ZnHgCa2S4 (#121), element: Zn; r2SCAN, harmonic; RMS displacement of Zn along one axis at 298 K (r2SCAN): 0.137 Å